Calculations on UGeCl6 (R-3) with r2SCAN+U yield an effective density of valence states at 300 K of 9.6e+18 per cm³, a distance to the next valence band of its spin of 0.63 eV and a distance to the valence top of the other spin of 0.89 eV. Calculations on K2PbCu(NO2)6 (Fmmm) with r²SCAN yield an effective density of valence states at 300 K of 4.3e+19 per cm³, a distance to the next valence band of its spin of 1.30 eV and a distance to the valence top of the other spin of 0.22 eV. With r2SCAN+rVV10, we obtain for K3Y2UTe6 (C2/m) an effective density of valence states at 300 K of 4.7e+20 per cm³, a distance to the next valence band of its spin of 0.00 eV and a distance to the valence top of the other spin of 1.27 eV. With r2SCAN+U, we obtain for RaCo2F6 (P-31m) an effective density of valence states at 300 K of 6e+20 per cm³, a distance to the next valence band of its spin of 0.00 eV and a distance to the valence top of the other spin of 0.73 eV. With r2SCAN+rVV10, we obtain for Li3NpPu2Te6 (C2/m) an effective density of valence states at 300 K of 9.2e+18 per cm³, a distance to the next valence band of its spin of 0.24 eV and a distance to the valence top of the other spin of 0.74 eV. With r2SCAN+U, we obtain for Ca2ZnMnO5 (Cmc21) an effective density of valence states at 300 K of 5.1e+19 per cm³, a distance to the next valence band of its spin of 0.07 eV and a distance to the valence top of the other spin of 0.13 eV. With r2SCAN+U+rVV10, we obtain for NiMnI4 (R-3m) an effective density of valence states at 300 K of 8.6e+19 per cm³, a distance to the next valence band of its spin of 0.00 eV and a distance to the valence top of the other spin of 0.31 eV. Calculations on C6H16Cl6N4O4Re (P-1) with r2SCAN+rVV10 yield an effective density of valence states at 300 K of 5.9e+20 per cm³, a distance to the next valence band of its spin of 0.00 eV and a distance to the valence top of the other spin of 0.66 eV.